r2SCAN+rVV10 gives the tellurium dioxide (101)/tantalum (100) interface (remark: an idealized interface; this method failed its lab check) an inverse interface capacitance with frozen ions of 0.0 m²/F and an added equivalent oxide thickness with frozen ions of 0.0 Å.